Computed values

ZnHgSe2 (Cm) by TPSSh → computed Eg 0.71 eV
Ag7Al2Au2 (C2/m) by r²SCAN → interband ε2 at 3 eV 7.9, interband ε2 at 5 eV 3.8
Ca3Pt4Cd8 (Fm-3m) by PBEsol → total magnetic moment per atom 0.00 μB/atom
IrAgSn4 (P4/mmm) by r²SCAN → average DOS within approximately ±0.2 eV of the Fermi level 0.361 states/eV per atom, direction-averaged Drude plasma frequency 5.406 eV, ωp (basal plane) 5.087 eV, ρ0λ averaged over transport directions 14.63 10⁻¹⁶ Ω m², in-plane ρλ product 17.17 10⁻¹⁶ Ω m², c-axis resistivity–mean free path product 11.29 10⁻¹⁶ Ω m²
As5BGa3In (R3m), at 8 GPa by rVV10 → average DOS within approximately ±0.2 eV of the Fermi level 0.034 states/eV per atom
AsHSr (P21/m) by r²SCAN → formation energy from the elements -0.88 eV per atom
CuFeI2Cl2 (C2) by r2SCAN+U+rVV10 → magnitude of ms(Fe) with SOC 3.72 μ_B
Al6FeZn2 (P-62m), +1% biaxial strain in the (0001) plane, other dimensions held by r²SCAN → computed Eg 0.00 eV
C45H27EuO6 (P1) by HSE06 → computed Eg 0.22 eV
AgCoCuTi (F-43m) by EAM (force field) → lowest zone-center optical phonon frequency (negative if imaginary) 155.9 cm^-1
tetragonal ScVO4(101) on top of cubic ZnS(110) by r2SCAN+rVV10 → work of separation 0.62 J m-2, shortest distance across the interface 2.08 angstrom, interfacial dipole -0.94 eV
C2ScTa (R-3m) by r²SCAN → incompressibility 244 GPa
La4NiO8 (Cmmm), (112) surface, no spin by r2SCAN+U+rVV10 → surface energy σ 1.20 J m-2
CaPd2Sn (P63/mmc) by r²SCAN → interband ε2 at 0.5 eV 32, interband ε2 at 0.75 eV 8.7, interband ε2 at 1 eV 6.6, interband ε2 at 1.25 eV 7.1, interband ε2 at 1.5 eV 5.0, interband ε2 at 2 eV 6.2
ordered inverse spinel magnesium gallate(110) (P4122), outermost layer half a layer of Ga, subsurface MgGaO4 by r²SCAN → displacement of surface gallium atoms away from the middle of the slab -1.21 angstrom
Mo2O12Y5 (Pmn21) by r2SCAN+U and HSE06 → static dielectric constant κ 15.6
MoNi3 (Pm-3n) by r²SCAN (remark: without LO-TO splitting) → highest optical phonon frequency at Γ 405 cm^-1
GeB4O7 (Pmn21), holes by r2SCAN with spin–orbit coupling → max. power factor/τ (Seebeck magnitude ≥ 100 μV/K, T = 300 K) 7.0 ×10¹⁰ W/(m K² s)
AlCO4 (P-1) by r2SCAN+rVV10 → density 2.23 g cm⁻³, ΔE vs. competing phases 45 meV atom⁻¹, crystal binding energy relative to isolated atoms 5.86 eV per atom
As2BaPt (P2/m) by PBEsol → incompressibility 63 GPa
Cu3Pt4 (R3) by HSE06 → computed Eg 0.00 eV
double perovskite MnNiO6Sc2, at 600 K by r2SCAN+U → lattice contribution to the thermal conductivity along a within one grain of size 100 nm 2.7 W/m·K, lattice contribution to the thermal conductivity along b within one grain of size 100 nm 2.8 W/m·K, single-grain lattice thermal conductivity κl (c axis, 100 nm grain) 2.4 W/m·K
amorphous tin-oxygen (33.3 at.% Sn and 66.7 at.% O), chlorine on the oxygen site, mean over sites, Fermi level at the valence band's top, against Cl2 molecules and O2 molecules by HSE06 (remark: this method failed its lab check; a learned potential made the glass) → ΔHf of the defect, charge state +1 -0.53 eV
AuCo2Y6 (Immm) by r²SCAN → total magnetic moment per atom 0.04 μB/atom
cesium calcium phosphate (CsCaPO4) (P21/m) by diffusion Monte Carlo on cohesion (with LDA's fixed nodes) → atomisation energy per atom calculated with diffusion QMC 5.29 eV per atom
MnO8Se2 (C2/m) by r2SCAN+rVV10 → manganese 3d occupation number per atom 4.8, mean energy of the filled manganese 3d states measured from the valence band edge -3.00 eV, selenium 4p occupation number per atom 1.5, mean energy of the filled selenium 4p states measured from the valence band edge -5.23 eV, oxygen 2p occupation number per atom 4.7, mean energy of the filled oxygen 2p states measured from the valence band edge -2.29 eV
Li2NaO4Ta (I-42m) by r2SCAN with spin–orbit coupling → SOC-induced valence-band spin splitting 38 meV, valence-band spin-splitting constant 0.22 eV Å, spin-orbit-induced spin splitting in the conduction band 0.00 meV
Pd6SbTi (P4/mmm) by r²SCAN → interband ε2 averaged over 800–2500 nm 42
KRb2SbSe4 (I-42m) by r2SCAN+rVV10 → electron DOS effective mass 0.74 m_0, electron effective density of states (Nc) at 300 K 1.6e+19 cm^-3, CB1–CB2 separation 1.99 eV, mh* 1.8 m_0, mdh* 2.7 m_0, effective valence band density of states (300 K) 1.1e+20 cm^-3
RhTa3 (P4/mmm) by r²SCAN → interband ε2 at 3 eV 14, interband ε2 at 5 eV 12
TiNiIr (P63/mmc) by r²SCAN → bare plasma frequency ωpl 4.13 eV, √⟨v_F²⟩ 3.65 ×10⁵ m/s, ρλ 11.7 ×10⁻¹⁶ Ω m², minimum plasma frequency 3.91 eV, largest principal plasma frequency 4.54 eV, product of bulk resistivity and mean free path (ρ0λ) along the optimal axis 9.90 ×10⁻¹⁶ Ω m²
NaLiB2N2H10 (P-1) by r2SCAN+rVV10 → nearest-neighbour bond length d(N–H) 1.02 angstrom, nearest-neighbour bond length d(B–H) 1.23 angstrom, nearest-neighbour bond length d(Li–H) 2.02 angstrom, nearest-neighbour bond length d(Na–H) 2.25 angstrom